Calculations on MnHfO3 (R-3, #148) with r²SCAN+U and HSE06 yield a strongest infrared line of 279 cm-1, a strongest infrared line's intensity of 1644 km/mol, a total infrared intensity of 4352 km/mol and a highest polar longitudinal frequency of 677 cm-1. Calculations on trigonal CaMg2As2(0001) deposited on monoclinic Cu2SiS3(010) with r²SCAN+rVV10 yield a work of separation of 0.82 J/m², a shortest distance across of 2.40 Å and an interface dipole of -1.76 eV. With r²SCAN with HSE06 band edges, we obtain for Y vacancy in α-YSF (P4/nmm) (in the growth that favours it most) (remark: further charges may be stable) a formation energy with Fermi level at valence band top (charge +1) of 1.96 eV, a formation energy with Fermi level at valence band top (charge -1) of 3.98 eV, a formation energy with Fermi level at valence band top (charge -2) of 5.08 eV and a formation energy with Fermi level at valence band top (charge -3) of 6.26 eV. With r²SCAN, we obtain for SrPt2Al (R-3m) a reflectance (450 nm) of 47 %, a reflectance (550 nm) of 59 %, a reflectance (633 nm) of 63 % and a reflectance (650 nm) of 64 %.